First-principles data

BaYCuO₃ in Cmcm
functional: DFT-r2SCAN
calculated minimum direct band gap: 3.23 eV

ordered Hg₀.₅Cd₀.₅InSbTe in C2, temperature: 300
functional: Boltzmann equation in PET-MAD, on a structure that the potential relaxed and DFT didn't
MLIP-BTE fraction of phonon thermal conductivity arising from intermode tunneling at 300 K: 6.14 %
four-phonon scattering fraction for heat-carrying phonons at 300 K (BTE, MLIP): 23.5 %
phonon mean free path at which the normalized cumulative κL reaches 0.5 (BTE with an MLFF, T = 300 K): 50.8 nm
lattice thermal conductivity along the a axis at 300 K from the Boltzmann transport equation with a machine learning interatomic potential: 1.32 W m-1 K-1
MLIP-based phonon thermal conductivity in the b direction at 300 K from Boltzmann transport theory: 1.09 W m-1 K-1
κL,c(300 K) from MLIP + phonon BTE: 1.29 W m-1 K-1

cubic ScAs(100)/hexagonal K₃P(10-11)
functional: r2SCAN+rVV10
minimum interfacial distance: 3.29 angstrom
dipole potential step across the interface: 2.42 eV

Fm-3m BaF2(110) on Pnma YF3(010)
functional: r2SCAN+rVV10 with HSE06 band edges
valence band offset Ev(film) − Ev(substrate): -0.0632 eV
conduction band offset Ec(film) − Ec(substrate): -1.54 eV

Cs2Ac2ZrSe6 in C2/m, Mg on Ac's site
functional: r2SCAN+rVV10 with HSE06 band edges
PL band width W(300 K) for electron capture by the 0 state: 0.53 eV

monoclinic HfZrO₄(001) [ferroelectric hafnia (100)]/orthorhombic GeS(001)
functional: r2SCAN+rVV10
work of separation: 0.455 J m⁻²
minimum interfacial distance: 2.63 angstrom
dipole potential step across the interface: 0.612 eV

NbNi2Ir in Cmcm
functional: DFT-r2SCAN
Vzz at the Nb nucleus: -2.84 ×10²¹ V/m²
quadrupole asymmetry parameter for niobium: 0.06
absolute value of eQV_zz/h at the niobium nucleus: 22.0 MHz
highest nuclear quadrupole resonance frequency of niobium: 3.66 MHz
Vzz at the Ni nucleus: -1.34 ×10²¹ V/m²
quadrupole asymmetry parameter for nickel: 0.98

AgBiO(AsO₄) in C2/c
functional: DFT-r2SCAN
Vzz at the As nucleus: -1.47 ×10²¹ V/m²
quadrupole asymmetry parameter for arsenic: 0.55
absolute value of eQV_zz/h at the arsenic nucleus: 11.1 MHz
highest nuclear quadrupole resonance frequency of arsenic: 5.80 MHz

ZnSiAsP in Cc
functional: DFT-r2SCAN
highest linear electro-optical (Pockels) coefficient: 2.77 pm/V
largest EO figure of merit n³r: 91.1 pm/V
maximum electro-optic figure of merit n³r/ε (ε along the field): 7.60 pm/V

La₂PdAg₃Sn₄ in P-4m2
functional: DFT-r2SCAN
minimum Ag–Sn interatomic distance: 2.66 angstrom
minimum Pd–Sn interatomic distance: 2.71 angstrom
minimum La–Sn interatomic distance: 3.51 angstrom

Sc₂Pd₉Bi in P4/mmm
functional: DFT-r2SCAN
L* value: 81
CIE 1976 a* coordinate: -1
CIELAB yellow-blue coordinate b*: -5
chroma (C*ab): 5

Y₃AlO₆ in Cmc2₁, Mg incorporated on the Y sublattice (Mg_{Y}), site 8b at 0.19 0.39 0.04
functional: r2SCAN with HSE06 band edges
zero-phonon transition energy for electron capture by the q = 0 defect: 4.63 eV
dFC (electron capture, initial charge state 0): 1.45 eV
⟨ħω⟩ (e⁻ capture, initial q = 0): 59 meV
Huang–Rhys factor (lower bound) for electron capture in the 0 charge state: 24.8
classical barrier for electron capture by multiphonon emission at a center of charge 0: 1.74 eV
photoluminescence peak energy for radiative recombination of a conduction-band electron with the defect in charge state 0: 3.18 eV